YScAl2N4 (P2/m)
functional: DFT-LDA
frequency of the lowest Γ-point optical mode (negative values denote imaginary frequencies): 125.8 cm-1

Ti₂ZrVN₄ (P4/mmm)
functional: PET-OMat-S (machine-learned potential)
frequency of the lowest Γ-point optical mode (negative values denote imaginary frequencies): 118.4 cm-1

GaIn₅P₂Sb₄ (Cm)
functional: PET-MAD-S 1.6+D3(BJ) (machine-learned potential)
frequency of the lowest Γ-point optical mode (negative values denote imaginary frequencies): 31.81 cm-1

rock-salt TiC (Fm-3m), +1.12% shear deformation between [110] and [001]
functional: MEAM (force field)
frequency of the lowest Γ-point optical mode (negative values denote imaginary frequencies): 691.4 cm-1

rock-salt CaO (Fm-3m), (001)-plane biaxial strain: +1.2%
functional: DFT (PBEsol)
frequency of the lowest Γ-point optical mode (negative values denote imaginary frequencies): 246.5 cm-1

NbTiB (P3m1)
functional: DFT (PBEsol)
frequency of the lowest Γ-point optical mode (negative values denote imaginary frequencies): 226.1 cm-1
phonon-limited basal-plane resistivity at 300 K: 28.01 μΩ-cm
phonon-limited resistivity along the c axis at 300 K: 75.96 μΩ-cm
electron-phonon interaction constant lambda: 0.370
electron mean free path (EMFP) at 300 K: 3.738 nm

LiMgAs (F-43m), at 10 GPa
functional: DFT (PBEsol)
frequency of the lowest Γ-point optical mode (negative values denote imaginary frequencies): 310.9 cm-1

WTaS₄, ultrathin sheet, uniaxial strain ε_yy = +1.5%, y in-plane and ⊥ shortest lattice vector
functional: DFT (PBE)
frequency of the lowest Γ-point optical mode (negative values denote imaginary frequencies): 112.7 cm-1

Mo₃VN₄ (P-6m2)
functional: r2SCAN meta-GGA
frequency of the lowest Γ-point optical mode (negative values denote imaginary frequencies): 115.9 cm-1

TiHfC2 (I41/amd)
functional: PET-OMAD-S (machine-learned potential)
frequency of the lowest Γ-point optical mode (negative values denote imaginary frequencies): 163.8 cm-1

A-type La₂O₃
functional: PET-OMAD-S (machine-learned potential)
remark: doubtful: it relaxed to a cell whose proportions differ from the given one's by over 8%
frequency of the lowest Γ-point optical mode (negative values denote imaginary frequencies): 116.3 cm-1

CdCaC₂O₆ (R-3)
functional: DFT (PBEsol)
frequency of the lowest Γ-point optical mode (negative values denote imaginary frequencies): 93.27 cm-1
κ_l,avg (300 K): 3.203 W/(m·K)
lattice contribution to the thermal conductivity normal to the c axis at 300 K: 3.437 W/(m·K)
c-axis κ_lat at 300 K: 2.735 W/(m·K)
orientation-averaged phonon thermal conductivity at 300 K for isotopically pure material: 3.222 W/(m·K)

ordered In₀.₆Sc₀.₄N (R-3m)
functional: PET-OMAD-S+D3(BJ) (machine-learned potential)
frequency of the lowest Γ-point optical mode (negative values denote imaginary frequencies): 83.34 cm-1

Ti2CAs (R-3m)
functional: DFT (PBEsol)
frequency of the lowest Γ-point optical mode (negative values denote imaginary frequencies): 172.6 cm-1
phonon-limited basal-plane resistivity at 300 K: 53.12 μΩ-cm
phonon-limited resistivity along the c axis at 300 K: 151.6 μΩ-cm
electron-phonon interaction constant lambda: 1.317
electron mean free path (EMFP) at 300 K: 1.549 nm

AlRuTa₂ (I4/mmm)
functional: DFT (PBEsol)
frequency of the lowest Γ-point optical mode (negative values denote imaginary frequencies): 87.64 cm-1

V₂ZrC₃ (I4/mmm)
functional: PET-OMat-S (machine-learned potential)
frequency of the lowest Γ-point optical mode (negative values denote imaginary frequencies): 199.5 cm-1